Simulation summary

According to r²SCAN+rVV10, C2H5FeN2O3S in C2/c has a ΔEf of -0.33 eV atom⁻¹.
At the r²SCAN level, AgIn2Ga5 in P21/m shows a ΔEf of 0.07 eV atom⁻¹.
At the GGA-PBEsol level, Ni5CoS4 in C2 shows a ΔEf of -0.45 eV atom⁻¹.
According to HSE06+D3, silicon monotelluride (SiTe) in R3m has a ΔEf of 0.18 eV atom⁻¹.
At the r²SCAN level, ZrHfPt in P4/nmm shows a ΔEf of -0.79 eV atom⁻¹.
At the r²SCAN+rVV10 level, C14 ScMn2 in P63/mmc shows a ΔEf of -0.14 eV atom⁻¹.
According to SevenNet-0 (machine-learned potential), YScCO in R-3m has a ΔEf of -1.86 eV atom⁻¹.
At the r²SCAN level, ZnIn5 in Cmmm shows a ΔEf of 0.07 eV atom⁻¹.
According to MACE-MPA-0 (machine-learned potential), Ru7Ga3 in C2/m has a ΔEf of 0.01 eV atom⁻¹.
According to HSE, Ge10SiC in Cm has a ΔEf of 0.24 eV atom⁻¹.
At the r²SCAN level, Ti3CrIn2C2 in P3m1 shows a ΔEf of -0.59 eV atom⁻¹.
According to r²SCAN, TaTiW2 in Pmmm (superlattice with a 3 + 3 repeat) has a ΔEf of 0.02 eV atom⁻¹.